r2SCAN+rVV10 with HSE06 band edges predicts that Al on Zn's site in Zn2TeSe (space group P3m1) (site 1b at 1/3 2/3 0.47, in the growth that favours it most) has a formation energy ΔE<sub>f</sub> with the Fermi level at the center of the bandgap of 0.06 eV.
r2SCAN with HSE06 band edges predicts that interstitial H in Fe2TiSi (space group Fm-3m) (in the growth that favours it most) has a formation energy ΔE<sub>f</sub> with the Fermi level at the center of the bandgap of 2.06 eV.